Calculated properties

Compound, Symmetry, Method, Remark, BeHg₃Te₄–BeHg₃S₄ mixing energy (Amm2 endmembers as reference) [meV atom⁻¹]
BeHg3TeS3, Amm2, hybrid DFT (HSE06), doubtful: it includes the strain energy of another functional's geometry, -13.30